When Ta6Co8Zn15 [Fm-3m] is calculated with PBE, the magnetic moment is 0.00 μB per formula unit.
We ran r2SCAN+rVV10 on PdCl2 (palladium chloride) [Cmcm] and found that its magnetic moment per formula unit is 0.00 μB.
We ran r²SCAN on Fe13Co2 [C2/m] and found that its net magnetic moment is 37.90 μB per formula unit.
When intermetallic LiHgIn3Bi4 [P-43m] is calculated with r2SCAN+rVV10, the net magnetic moment is 0.00 μB per formula unit.
We ran r2SCAN+rVV10 on GaSiTe3 [P-31m] and found that its net magnetic moment per formula unit is 0.00 μB.
When K2GeO2 [P2_12_12_1] is calculated with r2SCAN+rVV10, the magnetic moment per formula unit is 0.00 μB.
We ran revTPSS on intermetallic Sr5In3 [I4/mcm] and found that its total magnetic moment is 0.00 μB/formula unit.
When intermetallic Mo2Pd [C2/m] is calculated with r²SCAN, the magnetic moment is 0.00 μB per formula unit.
When YZrBe2Si2 (yttrium zirconium beryllium silicide) [P-3m1] is calculated with r²SCAN, the total magnetic moment per formula unit is 0.00 μB.
When CoSb2O6 [P4_2/mnm] is calculated with revTPSS, the magnetic moment is 3.05 μB per formula unit.
When intermetallic Mg2AuGa3 [P6_3/mmc] is calculated with r²SCAN, the net magnetic moment is 0.00 μB/formula unit.
When MnIrO4 (manganese iridium oxide) [Cmmm] is calculated with r²SCAN, the magnetic moment per formula unit is 2.08 μB.
When Zn3TeSe2 [P3m1] is calculated with r2SCAN+rVV10, the magnetic moment is 0.00 μB/formula unit.
When CaV3O7 (calcium vanadium oxide) [Pnma] is calculated with r2SCAN+U, the magnetic moment is 0.00 μB/formula unit.
When LuOI [Cmcm] is calculated with r2SCAN+D4, the total spin moment per formula unit is 0.00 μB.
When TlBiF6 (thallium bismuth fluoride) [Amm2] is calculated with r²SCAN, the magnetic moment per formula unit is 0.00 μB.